Compound	Symmetry	Method	Spin magnetic moment μS on the titanium atom [Bohr magnetons]
gamma-TiAl	P4/mmm	rev-vdW-DF2	0.00